DFT results

Measurements on TiO (phase not stated) find a density of 4.95 g/cm³ (cubic). epsilon-TiO was studied in r2SCAN+U, where its density equals 5.06 g/cm³, its energy above competing phases equals 13 meV/atom and its states at Fermi level equals 0.10 per eV per atom.
Within r2SCAN meta-GGA, Ga8Ge (Fmmm, orthorhombic) is found to have a density of 6.41 g/cm³, an energy above competing phases of 136 meV/atom, a cohesive energy of 2.82 eV/atom and a states at Fermi level of 0.39 per eV per atom.
Within r2SCAN meta-GGA, SrO2H2 (Aea2, orthorhombic) is found to have a density of 3.30 g/cm³, an energy above competing phases of 99 meV/atom and a cohesive energy of 4.30 eV/atom.
Within r2SCAN meta-GGA, AuAg3Li4S4 (C2/m, monoclinic) is found to have a density of 4.911 g/cm³, a mean distance to the nearest neighbour of 2.394 Å, a lattice constant a of 13.23 Å, a lattice constant b of 6.416 Å, a lattice constant c of 5.963 Å and a β of the conventional cell of 115.3 °.